First-principles data

We ran r2SCAN on Sn replacing As in AsNbO4 in P-1, No. 2 (1 in 6) and found that its calculated widest gap near the Fermi level is 1.358 eV and its calculated gap between filled and empty levels is 0.604 eV.
When InAs/InP0.75Sb0.25 on Al0.5Ga0.5Sb(001) is calculated with HSE06 + spin-orbit coupling, the electron barrier from the first layer into the second is 0.393 eV, the hole barrier from the first layer into the second is -0.037 eV, the calculated first layer's gap is 0.221 eV and the calculated second layer's gap is 0.577 eV.